{"formula": "Cs2AgF6", "sg": "Cmc21, no. 36", "xc": "r2SCAN+rVV10", "remark": "the magnetic order is undecided", "total magnetic moment [μB per formula unit]": 0.00}
{"formula": "6H hexagonal perovskite Ba3SrTa2O9", "xc": "DFT-r2SCAN", "total magnetic moment [μB per formula unit]": 0.00}
{"formula": "FeO(OH)", "sg": "Fdd2, no. 43", "xc": "r2SCAN+U", "total magnetic moment [μB per formula unit]": 0.00}
{"formula": "Sc3AlSi2", "sg": "Immm, no. 71", "xc": "DFT-r2SCAN", "total magnetic moment [μB per formula unit]": 0.00}
{"formula": "Rb2Se", "sg": "Pnma, no. 62", "xc": "DFT-r2SCAN", "total magnetic moment [μB per formula unit]": 0.00}
{"formula": "NdAuCd", "sg": "P63/mmc, no. 194", "xc": "DFT-PBEsol", "remark": "another spin order may be lower", "total magnetic moment [μB per formula unit]": 3.61}
{"formula": "Cs2PtBrCl3", "sg": "Amm2, no. 38", "xc": "DFT-r2SCAN", "total magnetic moment [μB per formula unit]": 0.00}
{"formula": "HoRu2Si2", "sg": "I4/mmm, no. 139", "xc": "optPBE-vdW", "remark": "other calculations of this phase find no net moment", "total magnetic moment [μB per formula unit]": 3.73}
{"formula": "CuPSe", "sg": "Pnma, no. 62", "xc": "DFT-r2SCAN", "total magnetic moment [μB per formula unit]": 0.00}
{"formula": "CoSbS", "sg": "P213, no. 198", "xc": "r2SCANh", "total magnetic moment [μB per formula unit]": 0.00}
{"formula": "Mn2AlGa", "sg": "P4/mmm, no. 123", "xc": "DFT (LDA)", "remark": "other calculations of this phase find no net moment", "total magnetic moment [μB per formula unit]": 4.86}
{"formula": "K2Pt4Zn3", "sg": "Ibam, no. 72", "xc": "DFT-r2SCAN", "total magnetic moment [μB per formula unit]": 0.00}
{"formula": "Sr3Al2Ge4", "sg": "C2/m, no. 12", "xc": "DFT-r2SCAN", "total magnetic moment [μB per formula unit]": 0.00}
{"formula": "Si2As2Te", "sg": "Imm2, no. 44", "xc": "DFT-HSE06", "total magnetic moment [μB per formula unit]": 0.00}
{"formula": "Cs2Ge2O3", "sg": "R-3m, no. 166", "xc": "r2SCAN+rVV10", "total magnetic moment [μB per formula unit]": 0.00}
{"formula": "Ni2MnGa", "sg": "Fm-3m, no. 225", "xc": "DFT-r2SCAN", "total magnetic moment [μB per formula unit]": 4.76}